We ran DFT-r2SCAN on Ta4Co8Ga3Al (I4/mmm) and found that its unit-cell volume is 413.8 Å³ and its number of formula units Z is 2.